Simulation summary

When hexagonal CeAgPb (space group P63mc, No. 186) is calculated with DFT-r2SCAN, the mean Bader charge (Ce) is 1.44 e, the mean Bader charge (Ag) is -0.62 e and the mean Bader charge (Pb) is -0.82 e.
When rhombohedral Mg2HfFe9 (space group R-3m, No. 166) is calculated with DFT-r2SCAN, the mean Bader charge (Mg) is 1.56 e, the mean Bader charge (Hf) is 1.59 e and the mean Bader charge (Fe) is -0.52 e.